BiCuNi2O6 (space group Pnma, no. 62)
functional: r2SCAN+U+rVV10
largest site-resolved magnetic moment: 1.76 μ_B
net magnetization: 0.62 T

HP1-S2Si, at 4 GPa
functional: r2SCAN+D3(BJ)
lowest Γ-point phonon frequency excluding acoustic modes (imaginary reported as negative): 99.87 cm^-1

Al3GaSc12 (space group P4/mmm, no. 123)
functional: DFT-r2SCAN
intraband plasma frequency: 2.72 eV
root mean square (RMS) electron velocity on the Fermi surface: 2.93 ×10⁵ m/s
ρ_0λ product: 21.7 ×10⁻¹⁶ Ω m²
ω_p,min: 2.63 eV
largest principal value of ω_p: 2.77 eV
product of bulk resistivity and mean free path (ρ_0λ) along the optimal axis: 20.9 ×10⁻¹⁶ Ω m²

BaSr2CuF8 (space group P-1), at 300 K
functional: DFT-r2SCAN
median mean free path of heat carriers: 9.9 nm
median velocity of the phonons responsible for heat conduction: 2.1 km/s
median lifetime of the phonons responsible for heat conduction: 4.4 ps

H6Li2O6Pt (space group P21/c, no. 14)
functional: DFT-HSE06
theoretical direct gap E_g^dir: 4.59 eV
theoretical electronic band gap E_g with SOC included: 4.54 eV
theoretical smallest direct gap including spin–orbit coupling (SOC): 4.54 eV

Cu2InPt3 (space group Cmmm, no. 65)
functional: DFT-HSE06
remark: doubtful: it includes the strain energy of another functional's geometry
E_f: -0.41 eV atom⁻¹

cubic Ho2O3 (100) grown on monoclinic Zn3Mo2O9 (001)
functional: r2SCAN+rVV10
W_sep: 1.37 J/m^2
shortest film–substrate distance: 1.94 Å
interface dipole potential step ΔV: 0.310 eV

Ba3Sn2Sr (space group Ibam, no. 72), at 300 K
functional: DFT-r2SCAN
lattice thermal conductivity (k_L): 0.70 W/(m K)
isotopically pure κ_ph: 0.70 W/(m K)
lattice thermal conductivity κ_L for 100 nm grains: 0.57 W/(m K)
phonon thermal diffusivity: 0.76 mm²/s
ρc_v: 0.92 MJ/(m³ K)
anharmonic linewidth/frequency (heat-capacity-weighted, %): 3.9

BRbS3 (space group P21/c, no. 14), nitrogen-for-sulfur substitution (N(S)), site 4e at 0.06 0.7 0.87
functional: DFT-HSE06
(+/0) defect level above the top of the valence band: 0.72 eV
(+/0) defect level below the bottom of the conduction band: 2.75 eV
(0/-) defect level above the top of the valence band: 1.35 eV
(0/-) defect level below the bottom of the conduction band: 2.12 eV

InIrLiNb (space group F-43m, no. 216)
functional: BEEF-vdW
lowest Γ-point phonon frequency excluding acoustic modes (imaginary reported as negative): 161.8 cm^-1

GaVO3 (space group P21/m)
functional: r2SCAN+U and HSE06
maximum polar-mode LO frequency ω_LO: 777 cm^-1

Ca2Au15Sb2 (space group R-3m)
functional: DFT-r2SCAN
E_f: -0.26 eV atom⁻¹

wurtzite GaN (space group P63mc, no. 186), nitrogen-on-gallium antisite (N(Ga))
functional: DFT-HSE06
zero-phonon line for hole capture in charge state 0: 2.03 eV
reorganization energy for hole capture by the q = 0 defect: 0.73 eV
avg. phonon energy (h⁺ capture at q = 0): 56 meV
lower bound on the electron–phonon coupling strength (Huang–Rhys S) for hole capture at defect charge 0: 13.0
classical hole capture barrier (q = 0): 0.59 eV
emission maximum assuming radiative hole capture by a center of charge 0: 1.30 eV

Ir2NbTi5 (space group P-4m2, no. 115)
functional: DFT-r2SCAN
shear modulus of elasticity: 52.4 GPa
Young's modulus (Y): 144 GPa
Poisson's ratio (μ): 0.37
ρ: 9.38 g/cm3
bulk modulus B: 186 GPa
A_U: 0.70

PdPtSn2 (space group Pmn21, no. 31)
functional: PBEsol+DMFT
largest persistent d-electron local moment in the paramagnet: 0.021 μ_B
largest equal-time local magnetic moment of any d shell: 0.702 μ_B
mass enhancement m*/m: 1.006

Fe3Rh2Pd3 (space group Pmmm)
functional: DFT-r2SCAN
volume per atom: 14.0 Å³ per atom

α-MoO3 (space group Pnma), at 600 K
functional: r2SCAN+rVV10
frequency below which phonons contribute 50% of κ_L: 98 cm^-1
frequency below which phonons contribute 90% of κ_L: 829 cm^-1

BMg3N3 (space group P4/mmm, no. 123)
functional: DFT-r2SCAN
remark: By 300 K the gap moves by over half of itself, which is too much for a theory of second order
hole polaron binding energy (Fröhlich model): 206 meV
large-polaron binding energy for electrons: 77 meV

Y2Fe2CSi2 (space group C2/m)
functional: DFT-r2SCAN
lowest Γ-point phonon frequency excluding acoustic modes (imaginary reported as negative): 148.2 cm^-1

Tb on In2AsP (110)
functional: DFT-r2SCAN
interface energy: -3.45 J/m^2

Fm-3m Pd(111) on R-3 MgTiO3(0001)
functional: r2SCAN+rVV10 with HSE06 band edges
remark: this method failed a lab check: a barrier's change between two metals on one substrate
n-type Schottky barrier height: 2.62 eV
p-type Schottky barrier height: 2.65 eV

Cu2NiO24P6V3 (space group P1, no. 1)
functional: r2SCAN+U
shear modulus of elasticity: 45.7 GPa
Young's modulus (Y): 123 GPa
Poisson's ratio (μ): 0.35
ρ: 3.56 g/cm3
bulk modulus B: 131 GPa
A_U: 1.3

AsCdGeP (space group Cc, no. 9), (001)-oriented surface, outermost layer a half layer of AsP, subsurface CdGe, from the bulk band edges
functional: DFT-HSE06
surface electron affinity: 4.39 eV

Zn5Ga4Al (space group Pmmn)
functional: DFT-r2SCAN
resistivity × MFP, worst axis: 14.6 ×10⁻¹⁶ Ω m²

defect chalcopyrite Ga2Se4Zn (space group I-4, no. 82)
functional: DFT-HSE06
theoretical E_gap: 2.52 eV
measured: band gap 2.2 eV (defect chalcopyrite, 298 K, approximate)

CuLiO2Sc2Se2 (space group P-4m2, no. 115)
functional: HSEsol
theoretical direct gap E_g^dir: 2.83 eV
ρ: 5.06 g/cm3
formation energy with respect to competing phases: 73 meV/atom

P21/c Ag2SiS3(001) on Fm-3m MgO(100)
functional: r2SCAN+rVV10 with HSE06 band edges
ΔE_v (Ag2SiS3 relative to MgO): 0.72 eV
ΔE_c (Ag2SiS3 relative to MgO): -3.47 eV

Cd3HgSe2Te2 (space group P3m1, no. 156)
functional: vdW-DF2
remark: without LO-TO splitting
highest phonon wavenumber at q = 0 (without LO–TO splitting): 164 cm^-1

Co2Zr3Ge4 (space group C2/m)
functional: PET-OMat-S (machine-learned potential)
E_f: -0.64 eV atom⁻¹

C2SiTi (space group R3m, no. 160), at 3 GPa
functional: WC
volume per atom: 11.6 Å³ per atom

C8H17N5O5Zn (space group C2, no. 5)
functional: r2SCAN + spin-orbit coupling
SOC-induced valence-band spin splitting: 0.00 meV
conduction-band spin splitting: 0.00 meV

Ba2N3V (space group Cmce, no. 64)
functional: DFT-r2SCAN
shear modulus of elasticity: 33.5 GPa
Young's modulus (Y): 88.3 GPa
Poisson's ratio (μ): 0.32
ρ: 5.51 g/cm3
bulk modulus B: 80.0 GPa
A_U: 1.2